Simulation summary

Crystal; Space group; Method; Result
monoclinic Cd2Si2SbPAs2; C2; PET-OMAD-S (machine-learned potential); "volume of the conventional unit cell 388.7 Å³; number of atoms in the cell 16"
B-type Sc2O3; C2/m; PBEsol; unit cell volume (30 atoms) 327.1 Å³
orthorhombic Mn4IrAl; Amm2; r2SCAN; volume of the unit cell (12 atoms) 168.0 Å³
cubic KF; Fm-3m; PET-MAD-S 1.6+D3(BJ) (machine-learned potential); "cell volume V 147.8 Å³; number of atoms in the cell 8; volume per atom 18.48 Å³"